With r2SCAN+rVV10, we obtain for ZnBa$_2$TeSe$_5$ (Cmc2$_1$, no. 36) an excess energy of the non-polar reference phase over the polar crystal of 106 meV atom⁻¹.